formula	symmetry	functional	result
tetragonal ZnMn2F6	P4_2/mnm, #136	r2SCAN+U	one-dimensional rms displacement of Zn atoms at 0 K 0.043 angstrom; one-dimensional rms displacement of Mn atoms at 0 K 0.045 angstrom; one-dimensional rms displacement of F atoms at 0 K 0.066 angstrom
monoclinic CsRbAuSb	P2_1/m, #11	r2SCAN+rVV10	one-dimensional rms displacement of Cs atoms at 0 K 0.054 angstrom; one-dimensional rms displacement of Rb atoms at 0 K 0.057 angstrom; one-dimensional rms displacement of Au atoms at 0 K 0.045 angstrom; one-dimensional rms displacement of Sb atoms at 0 K 0.047 angstrom
Ni4B3	Pnma	r²SCAN	one-dimensional rms displacement of Ni atoms at 0 K 0.039 angstrom; one-dimensional rms displacement of B atoms at 0 K 0.058 angstrom
triclinic AgRh(PO4)2	P-1, #2	r²SCAN	one-dimensional rms displacement of Ag atoms at 0 K 0.041 angstrom; one-dimensional rms displacement of Rh atoms at 0 K 0.030 angstrom; one-dimensional rms displacement of P atoms at 0 K 0.040 angstrom; one-dimensional rms displacement of O atoms at 0 K 0.058 angstrom
MgCdTe2	Pmn21	r2SCAN+rVV10	one-dimensional rms displacement of Mg atoms at 0 K 0.064 angstrom; one-dimensional rms displacement of Cd atoms at 0 K 0.049 angstrom; one-dimensional rms displacement of Te atoms at 0 K 0.044 angstrom
ZnSi64	P-43m	r²SCAN	one-dimensional rms displacement of Zn atoms at 0 K 0.048 angstrom; one-dimensional rms displacement of Si atoms at 0 K 0.049 angstrom
CsCl-type CoSi	Pm-3m	r²SCAN	one-dimensional rms displacement of Co atoms at 0 K 0.038 angstrom; one-dimensional rms displacement of Si atoms at 0 K 0.046 angstrom
monoclinic RbKTl2O2	Cm, #8	r²SCAN	one-dimensional rms displacement of Rb atoms at 0 K 0.051 angstrom; one-dimensional rms displacement of K atoms at 0 K 0.063 angstrom; one-dimensional rms displacement of Tl atoms at 0 K 0.039 angstrom; one-dimensional rms displacement of O atoms at 0 K 0.067 angstrom